{"compound": "K2YTe3", "space_group": "P2/m, No. 10", "method": "DFT (r2SCAN)", "total magnetic moment per atom [μB per atom]": 0.00}
{"compound": "L21 ScPd2Ga", "method": "r2SCAN+rVV10", "total magnetic moment per atom [μB per atom]": 0.00}